First-principles data

* FeCu<sub>3</sub> [P-6m2]: r²SCAN energy above hull 95 meV/atom, cohesive energy 3.99 eV/atom, states at Fermi level 0.42 per eV per atom, unenhanced Sommerfeld coefficient 3.96 mJ/(mol K²), density 8.79 g/cm³